Calculated properties

1. calcium-ferrite-type CaCo$_2$O$_4$, cobalt self-interstitial (Co$_{i}$), growth conditions most conducive to defect formation: r²SCAN with HSE06 band edges defect formation energy E^f for a mid-gap Fermi level 5.41 eV
2. Lu$_2$Ge$_2$O$_7$ (space group P$\bar{1}$, #2), nitrogen atom occupying an oxygen lattice site (N$_{O}$), most favourable growth environment for this defect, position 2i, (x, y, z) = (0.04, 0.9, 0.64): r²SCAN with HSE06 band edges defect formation energy E^f for a mid-gap Fermi level 2.88 eV
3. MgSb2O4 (space group P42/mbc), interstitial O, in the growth that favours it most: r²SCAN with HSE06 band edges defect formation energy E^f for a mid-gap Fermi level 1.97 eV
4. Cs$_2$Te$_2$ (space group Pbam, #55), arsenic atom occupying a tellurium lattice site (As$_{Te}$), growth conditions most conducive to defect formation: r²SCAN+rVV10 with HSE06 band edges defect formation energy E^f for a mid-gap Fermi level 0.84 eV